r2SCAN gives HfZr2TiS8 (space group I-42m, #121) a cell volume V of 491.3 Å³ and a number of formula units Z of 2.
r²SCAN+rVV10 gives YZn3GaBi4 (space group P21/c, #14) a cell volume V (72 atoms) of 1837 Å³.
LDA predicts that ScPdAs (space group F-43m, #216) has a cell volume V of 215.8 Å³, a number of formula units Z of 4 and a volume per atom of 17.99 Å³.
LDA gives GeTe (space group P63mc) a cell volume V (4 atoms) of 128.5 Å³ and a volume per atom of 32.13 Å³.
PBE gives TiCr2Ge6 (space group C222) a cell volume V (18 atoms) of 268.0 Å³ and a volume per atom of 14.89 Å³.
rVV10 gives W2STe3 (space group P-3m1, #164) a cell volume V of 293.1 Å³, a number of formula units Z of 2 and a volume per atom of 24.42 Å³.
r2SCAN predicts that NaLaTc2O6 (space group Pmn21, #31) has a cell volume V (Z = 2) of 238.4 Å³.
r2SCAN gives Cu5Ti5Ta4NbO25 (space group P21, #4) a cell volume V of 1098 Å³ and a number of formula units Z of 2.
MACE-MPA-0+D3(BJ) (machine-learned potential) gives zinc metasilicate (space group C2/m, #12) a cell volume V (20 atoms) of 214.2 Å³ and a volume per atom of 10.71 Å³.
PBE gives VIr3B4 (space group P63/m) a cell volume V of 168.0 Å³ and a number of formula units Z of 2.
optB88-vdW predicts that CuAuCdSnTe4 (space group I-4) has a cell volume V (16 atoms) of 533.6 Å³.
PBE gives Cs3Rb3O2Br2 (space group Fmmm, #69) a cell volume V of 1512 Å³, a number of formula units Z of 4 and a volume per atom of 37.79 Å³.